Calculated properties

Crystal & Functional & Remark & Result \\
\hline
glassy Zn-Ga-Sn-O (cation ratio Zn:Ga:Sn = 44:28:28) & r2SCAN+rVV10 & a learned potential made the glass & dens. 5.802 g/cc; elastic modulus 103.632 GPa; cation coordination number (mean) 4.802; mean bond length ⟨d⟩ 1.990 Å; E_form -1.754 eV per atom \\
glassy SiTe & r2SCAN+rVV10 & a learned potential made the glass & mass density ρ_m 4.08 g/cc \\